First-principles data

Compound  Symmetry  Method  Remark  Single-crystal elastic constant C44 [GPa]  Single-crystal elastic constant C55 [GPa]  Single-crystal elastic constant C66 [GPa]
orthorhombic C6H4Cu2N2S2  No. 40  r²SCAN+rVV10  elastically unstable  14.9  3.6  -3.9